First-principles data

wolframite-type gallium tantalate, interstitial neon (Ne(i)) | r²SCAN, against HSE06's band edges | donor ionization energy: 4.23 eV